DFT results

When Sc2CuIn [P4/mmm] is calculated with HSE06, the bulk modulus B_0 is 81 GPa.
We ran r2SCAN on ordered In0.5Ga0.5N [I-42d] and found that its K/G is 2.10, its longitudinal sound velocity is 6.39 km s⁻¹, its transverse acoustic velocity is 3.45 km s⁻¹, its average sound velocity is 3.85 km s⁻¹, its Θ_D is 484 K and its κ_min is 1.3 W m⁻¹ K⁻¹.
We ran PBEsol on Bi2SnO5 [Cmc21] and found that its optical transition energy (median) is 6.077 eV.
We ran r2SCAN on Ac2CuUS6 [C2/m] and found that its VB1–VB2 splitting in the spin channel of the VBM is 0.05 eV.
When Na3PaO4 [Cmmm] is calculated with r2SCAN, the calculated bandgap is 3.4 eV.
We ran r2SCAN + SOC on V3Cr2Rh [P4/mmm] and found that its magnetocrystalline anisotropy coefficient is -0.23 MJ/m³ and its magneto-crystalline anisotropy energy E_MCA is -0.022 meV per magnetic atom.
We ran rMS-RPBEl on Li4Zn3 [P6/mmm] (remark: doubtful: it includes the strain energy of another functional's geometry) and found that its relative total energy (I4/mmm phase taken as zero) is -48.00 meV atom⁻¹.
When MgTa2O6 [P321] is calculated with r2SCAN (remark: signs depend on the cell's orientation), the electro-optic tensor element r41 is 0.81 pm/V and the electro-optic tensor element r11 is 0.80 pm/V.